Computed values

1. Cs₂TeF₇ in No. 15: HSE06 maximum absolute site-projected moment within Te spheres 0.15 μ_B, maximum absolute site-projected moment within F spheres 0.14 μ_B
2. RbAg2TeCl8 in P-1: HSE06 maximum absolute site-projected moment within Ag spheres 0.17 μ_B, maximum absolute site-projected moment within Cl spheres 0.14 μ_B
3. K₂MoCl₄F₂ in No. 2: HSE06 maximum absolute site-projected moment within Mo spheres 1.04 μ_B
4. RbKMnCl₄ in No. 11: HSE06 maximum absolute site-projected moment within Mn spheres 4.31 μ_B